First-principles data

r2SCAN predicts that Ga2Ta2V (space group P4/mbm) has an energy above the convex hull of 70 meV atom⁻¹, an E_coh per atom of 5.52 eV per atom, an electronic density of states at the Fermi level N(EF) of 0.38 per eV per atom, a Sommerfeld constant without mass enhancement of 4.50 mJ/(mol K²), a ρ of 11.68 g/cm^3 and a formation enthalpy with spin-orbit coupling of -0.270 eV per atom. r2SCAN gives CsMn2P2 (space group I4/mmm) an energy above the convex hull of 0.0 meV atom⁻¹, an E_coh per atom of 3.46 eV per atom, an electronic density of states at the Fermi level N(EF) of 0.76 per eV per atom, a Sommerfeld constant without mass enhancement of 9.00 mJ/(mol K²) and a ρ of 4.16 g/cm^3. r2SCAN gives Mn5SiV4 (space group P4/mmm) an energy above the convex hull of 58 meV atom⁻¹, an E_coh per atom of 4.20 eV per atom, an electronic density of states at the Fermi level N(EF) of 0.38 per eV per atom, a Sommerfeld constant without mass enhancement of 9.1 mJ/(mol K²) and a ρ of 6.43 g/cm^3. r2SCAN+U predicts that Ba2F18Ni7 (space group P-1) has a constant-volume heat capacity (Cv, 50 K) of 97 J/(mol K), a constant-volume heat capacity (Cv, 100 K) of 270 J/(mol K), a constant-volume heat capacity (Cv, 200 K) of 489 J/(mol K), a constant-volume heat capacity (Cv, 298 K) of 575 J/(mol K), a constant-volume heat capacity (Cv, 600 K) of 645 J/(mol K) and a constant-volume heat capacity (Cv, 1000 K) of 664 J/(mol K). r2SCAN predicts that Y2CuP2O (space group C2/m) has a constant-volume heat capacity (Cv, 50 K) of 28.8 J/(mol K), a constant-volume heat capacity (Cv, 100 K) of 72.6 J/(mol K), a constant-volume heat capacity (Cv, 200 K) of 116.4 J/(mol K), a constant-volume heat capacity (Cv, 298 K) of 132.6 J/(mol K), a constant-volume heat capacity (Cv, 600 K) of 145.2 J/(mol K) and a constant-volume heat capacity (Cv, 1000 K) of 148.2 J/(mol K). Experiment gives AlTa (phase not stated) a linear thermal expansion coefficient of 11.43 10⁻⁶/K. r2SCAN predicts that AlTa (space group P6_3/mmc) has a min. optical phonon freq. at Γ (imag. as negative) of 79.67 cm⁻¹, an αV/3 (300 K) of 6.439 ppm/K, a linear thermal expansivity normal to the c-axis at 300 K of 6.974 ppm/K, a linear thermal expansion coefficient parallel to the c axis at 300 K of 5.369 ppm/K, a Grüneisen parameter at 300 K of 1.431 and a constant-pressure heat capacity (Cp) at 300 K of 46.62 J/(mol K). PBEsol+DMFT gives AsPdRu (space group F-43m) an electronic specific heat coefficient Cel/T of 3.912 mJ/(mol K²). r2SCAN gives C3Y4 (space group I-43d) a V(300 K) of 17.65 Å³/atom, a density at 300 K of 5.26 g/cm^3, a B_static of 82 GPa, a modulus of hydrostatic compression at a temperature of 0 K of 80 GPa, a modulus of hydrostatic compression at a temperature of 300 K of 78 GPa and a Cp(300 K) of 150.5 J/(mol K). r2SCAN gives AlC3Mo2Nb2 (space group P6_3/mmc) an energy above the convex hull of 29 meV atom⁻¹, an E_coh per atom of 6.74 eV per atom, an electronic density of states at the Fermi level N(EF) of 0.48 per eV per atom, a Sommerfeld constant without mass enhancement of 9.12 mJ/(mol K²) and a ρ of 7.33 g/cm^3. r2SCAN gives PdZn3 (space group Pmmn) an energy above the convex hull of 12 meV atom⁻¹, an E_coh per atom of 2.49 eV per atom, an electronic density of states at the Fermi level N(EF) of 0.24 per eV per atom, a Sommerfeld constant without mass enhancement of 2.28 mJ/(mol K²) and a ρ of 9.06 g/cm^3. r2SCAN predicts that B2ClO4Pr (space group P-1) has a S_vib(50 K) of 11.2 J/(mol K), a S_vib(100 K) of 40.8 J/(mol K), a S_vib(200 K) of 98.4 J/(mol K), a S_vib(298 K) of 144.0 J/(mol K), a S_vib(600 K) of 248.0 J/(mol K) and a S_vib(1000 K) of 338.4 J/(mol K). r2SCAN predicts that AgBiIn4S8 (space group R3m) has a S_vib(50 K) of 73 J/(mol K), a S_vib(100 K) of 182 J/(mol K), a S_vib(200 K) of 363 J/(mol K), a S_vib(298 K) of 487 J/(mol K), a S_vib(600 K) of 722 J/(mol K) and a S_vib(1000 K) of 899 J/(mol K).